Calculated properties

hexagonal CdTe, hole-type charge carriers
functional: PBEsol on HSE06 bands + SOC
highest phonon energy: 21 meV

YTiNi [#129]
functional: r2SCAN meta-GGA
highest phonon energy: 35 meV